When Ir4LaZn8 [No. 139] is calculated with r²SCAN, the mean Bader effective charge Q_B of La is 1.58 e, the mean Bader effective charge Q_B of Ir is -1.01 e and the mean Bader effective charge Q_B of Zn is 0.31 e.
We ran r²SCAN+rVV10 on S3Zr(130) surface [No. 63] (S-terminated, with S (out of ZrS), Zr (out of ZrS), S and S beneath, from the bulk band edges) and found that its surface ionization potential (IP) is 5.9 eV.
When AlFe4Zr [No. 216] is calculated with r²SCAN + SOC, the Zr orbital moment for magnetization along the a axis is -0.017 Bohr magnetons, the Fe orbital moment for magnetization along the a axis is 0.042 Bohr magnetons and the Al orbital moment for magnetization along the a axis is 0.002 Bohr magnetons.
When Ge2Sb2Se5 [P-3m1] (-1% uniaxial strain along [1-100]) is calculated with rev-vdW-DF2, the cell parameter a is 3.982 angstrom, the c-axis length is 32.81 angstrom, the mass per unit volume is 5.738 g/cm^3, the ⟨d_NN⟩ is 2.765 angstrom, the shortest bond length from Ge to its first coordination sphere is 2.633 angstrom and the longest center-to-vertex distance in the Ge coordination polyhedron is 2.826 angstrom.
We ran r²SCAN on In7Mg2Sr3 [No. 166] and found that its calculated energy band gap is 0.0 eV.
When C2/m AlNbO4(110) on Fd-3m La2Hf2O7(110) is calculated with r²SCAN+rVV10 with HSE06 band edges, the valence band offset E_v(AlNbO4) − E_v(La2Hf2O7) is -0.561 eV and the conduction band offset E_c(AlNbO4) − E_c(La2Hf2O7) is -1.35 eV.
When Ag2Cl7CsRb2 [No. 139] is calculated with r²SCAN+rVV10, the CIELAB lightness L* is 29, the colour parameter a* is 25, the b* (CIELAB color) is 29 and the chroma C* is 38.
When AsMnV [No. 129] is calculated with r²SCAN, the V RMS displacement per axis at 0 K is 0.041 angstrom, the Mn RMS displacement per axis at 0 K is 0.047 angstrom and the As RMS displacement per axis at 0 K is 0.038 angstrom.
When La8Fe4Ti4P3N12S [P4mm] is calculated with r²SCAN, the E_form is -1.5 eV/atom.
When GePaS4 [No. 141] is calculated with HSE06, the calculated SOC-corrected band gap is 0.00 eV.
We ran r²SCAN+rVV10 on Cl3ISn2 [No. 12] and found that its hole effective mass m_h* at 21° from the (001) normal is 1.7 m_0, its b-axis hole effective mass is 4.4 m_0 and its m*_h (4° off [10−1]) is 4.4 m_0.
We ran HSE06 on La on Ca's site in Ca4Nb2O9 [P21/c] (site 4e at 0.29 0.5 0.77) (remark: further charges may be stable) and found that its transition level ε(+1/0) measured from the VBM is 4.53 eV and its donor ionization energy (+1/0) is 0.42 eV.
We ran r²SCAN+U on HfNiO4Zn [No. 74] and found that its Zn-site V_zz is -2.48 ×10²¹ V/m², its asymmetry parameter η of the Zn EFG tensor is 0.24, its Zn quadrupolar coupling magnitude is 7.33 MHz, its highest nuclear quadrupole resonance frequency of zinc is 2.17 MHz, its Ni-site V_zz is 3.03 ×10²¹ V/m² and its asymmetry parameter η of the Ni EFG tensor is 0.10.
When ZrFe4B [P6/mmm] is calculated with r²SCAN, the stiffness coefficient c11 is 287 GPa, the stiffness coefficient c12 is 112 GPa, the stiffness coefficient c13 is 110 GPa, the stiffness coefficient c33 is 310 GPa and the stiffness coefficient c44 is 82.3 GPa.
We ran r²SCAN on HfRh6Zn5 [Cmmm] and found that its abs. cross section per particle volume (small sphere in water, 400–700 nm) is 16 μm²/μm³ and its abs. cross section per particle volume (small sphere in water, 700–1350 nm) is 6.7 μm²/μm³.
When AsCdPSn [No. 9] is calculated with r²SCAN+rVV10 and r²SCAN, the dimensionless Fröhlich coupling strength for electrons is 0.061, the electron-polaron binding energy E_b is 2.0 meV, the effective mass of the electron polaron is 0.040 m_0, the α_h is 0.142, the h⁺ polaron binding energy is 4.6 meV and the effective LO phonon energy ħω_LO is 32 meV.